Simulation summary

With r2SCAN+rVV10, we obtain for Hg2WO4 (mercurous tungstate) (space group C2/c) a unit cell volume of 450.6 Å³ and a number of formula units Z of 4.
Calculations on Al2GaBAs4 (space group R3m) with PET-OMat-S (machine-learned potential) yield a unit cell volume (hexagonal axes) of 509.2 Å³ and a number of formula units Z of 3.
With r2SCAN meta-GGA, we obtain for Ti2CsF9 (space group Imma) a unit cell volume of 834.2 Å³, a number of atoms in the cell of 48 and a volume per atom of 17.38 Å³.
Calculations on TlYSe2 (space group R-3m) with HSE06 hybrid DFT yield a unit cell volume (hexagonal axes, 12 atoms) of 350.3 Å³.
With r2SCAN meta-GGA, we obtain for Au2BaSiS4 (space group P422) a unit cell volume (Z = 2) of 390.1 Å³.
With r2SCAN+SOC, we obtain for GaIn3P3Sb (space group Pmm2) a unit cell volume of 210.1 Å³ and a number of atoms in the cell of 8.
With r2SCAN meta-GGA, we obtain for Al2NP (space group Ima2) a unit cell volume (Z = 8) of 479.4 Å³ and a volume per atom of 14.98 Å³.
With r2SCAN meta-GGA, we obtain for Zn2SnSiN4 (space group I-4) a unit cell volume of 188.2 Å³ and a number of formula units Z of 2.
With DFT (PBEsol), we obtain for AlSc3N4 (space group R-3m) a unit cell volume (hexagonal axes) of 251.4 Å³ and a number of formula units Z of 3.
With SevenNet-0 (machine-learned potential), we obtain for Ti3HfO8 (space group Pm) a unit cell volume of 216.7 Å³ and a number of atoms in the cell of 12.
With r2SCAN meta-GGA, we obtain for ZrSeS (space group F-43m) a unit cell volume (Z = 16) of 1216 Å³.
Calculations on PbGe2SSeTe (space group I4mm) with revTPSS yield a unit cell volume (12 atoms) of 305.0 Å³.
Calculations on Cu2CaSi (space group R3m) with r2SCAN meta-GGA yield a unit cell volume (hexagonal axes, 12 atoms) of 219.8 Å³.
Calculations on Al6Ru (space group R-3) with PET-MAD-S 1.6 (machine-learned potential) yield a unit cell volume (hexagonal axes) of 306.0 Å³, a number of formula units Z of 3 and a volume per atom of 14.57 Å³.
With r2SCAN meta-GGA, we obtain for CdZn2F6 (space group P42/mnm) a unit cell volume of 229.0 Å³ and a number of atoms in the cell of 18.
With PBE0, we obtain for A-type dysprosium oxide a unit cell volume (Z = 1) of 67.25 Å³.
Calculations on Cr2B (space group Fddd) with SevenNet-l3i5 (machine-learned potential) yield a unit cell volume of 452.7 Å³ and a number of atoms in the cell of 48.
Calculations on NiAgF3 (space group Cmcm) with r2SCAN meta-GGA yield a unit cell volume of 240.2 Å³, a number of atoms in the cell of 20 and a volume per atom of 12.01 Å³.
With BEEF-vdW, we obtain for Ag4TeSe5 (space group I4/m) a unit cell volume (20 atoms) of 464.4 Å³ and a volume per atom of 23.22 Å³.
With DFT (PBEsol), we obtain for AgScTe2 (space group R3m) a unit cell volume (hexagonal axes, Z = 3) of 336.7 Å³.
Calculations on BiPb3Rb3 (space group R3c) with r2SCAN meta-GGA yield a unit cell volume (hexagonal axes, Z = 6) of 1964 Å³.
With r2SCAN meta-GGA, we obtain for ScPO4 (scandium phosphate) (space group I-4) a unit cell volume of 260.2 Å³, a number of formula units Z of 2 and a volume per atom of 21.68 Å³.
With DFT-LDA, we obtain for PbGe (space group F-43m) a unit cell volume (Z = 4) of 249.8 Å³.
Calculations on C54 titanium disilicide (space group Fddd) with OFR2 yield a unit cell volume (24 atoms) of 333.4 Å³.
Calculations on Fe2Ga(AsO4)3 (space group C2) with HSE06 hybrid DFT yield a unit cell volume (36 atoms) of 543.2 Å³.
With r2SCAN+D3(BJ), we obtain for HfCaBr6 (space group Pmma) a unit cell volume (16 atoms) of 435.0 Å³.
Calculations on InCuRh2B (space group P4/mmm) with r2SCAN+rVV10 yield a unit cell volume (5 atoms) of 66.79 Å³ and a volume per atom of 13.36 Å³.
With r2SCAN+rVV10, we obtain for Bi2Sn2Se5 (space group P-3m1) a unit cell volume (9 atoms) of 252.8 Å³.
Calculations on MnNdNa2P2 (space group C2/c) with DFT (PBE) yield a unit cell volume of 1134 Å³, a number of atoms in the cell of 48 and a volume per atom of 23.62 Å³.
Calculations on Rb4OF2 (space group Cmmm) with r2SCAN meta-GGA yield a unit cell volume (Z = 2) of 375.8 Å³.
With r2SCAN meta-GGA, we obtain for YB2C2 (space group Pbam) a unit cell volume (20 atoms) of 210.4 Å³ and a volume per atom of 10.52 Å³.
Calculations on MoW2Si6 (space group C2/m) with DFT (PBEsol) yield a unit cell volume (Z = 2) of 240.9 Å³.